{"compound": "Ca2MgZn3", "space_group": "P63/mmc", "method": "r²SCAN", "Zn 3d orbital occupancy per atom": 10, "normalized first moment of the occupied Zn 3d projected density of states about EF [eV]": -7.21}